Task: estimate the PET-OMat-S (machine-learned potential) result for RuPd2Pt6 in Immm.
Answer: E_form 0.0 eV atom⁻¹